Q: What does DFT-r2SCAN give for InSn (space group P4/mmm, no. 123)?
A: The ⟨V_Bader⟩(In) is 25.9 Å³ and the ⟨V_Bader⟩(Sn) is 28.2 Å³.

Task: estimate the DFT-r2SCAN result for Nb3W2 (space group C2/m, no. 12).
Answer: density ρ 12.63 g/cm3, mean distance to the closest neighbouring atom 2.773 Å, length of lattice vector a 13.39 Å, cell length b 4.555 Å, lattice parameter c 5.635 Å and ∠(a, c) of the conventional cell 98.53 deg

Q: What does r2SCAN+rVV10 give for a cubic VH2(111)/rhombohedral LaAlO3(0001) junction?
A: The shortest film–substrate distance is 2.11 Å and the interface dipole is 2.14 eV.

Task: estimate the DFT-r2SCAN result for MoNi4Pt3 (space group I4/mmm, no. 139).
Answer: volume-normalised absorption cross-section of a small spherical particle in water over 400–700 nm 9.6 μm²/μm³ and volume-normalised absorption cross-section of a small spherical particle in water over 700–1350 nm 2.5 μm²/μm³